DFT results

PBEsol, harmonic, at constant volume run on LiBaInSb2 (lithium barium indium antimonide) (I-4m2), element: Ba finished: harmonic lattice specific heat at 298 K computed with the PBEsol functional = 119.5 J/(mol K)
PBEsol, harmonic run on CrB-type ScSi finished: upper bound over lower bound of the lowest phononic bandgap from DFT-PBEsol (taken as 1 without a gap) = 1, zero-point vibrational energy calculated with PBEsol = 47.7 meV per atom, vibrational entropy at 298 K (PBEsol) = 45.4 J/(mol K)